Calculated properties

Calculations on HfGa2Al6 [C2/m] with r2SCAN yield a quadrupole coupling size (Ga) of 25.4 MHz and a highest NQR line (Ga) of 12.8 MHz.